| compound | space group | theory | remark | magnetic moment [μB per formula unit] |
|---|---|---|---|---|
| Cs2MoCl6 | Fm-3m | r2SCAN+U+rVV10 | the magnetic order is undecided | 2.00 |
| Na2SrUTe4 | I-4m2 | r2SCAN+rVV10 | - | 0.00 |
| Fe5CoB2 | Pmmn | r²SCAN | - | 14.0 |
| Pb2Bi2Po5 | P-3m1 | r2SCAN+rVV10 | - | 0.00 |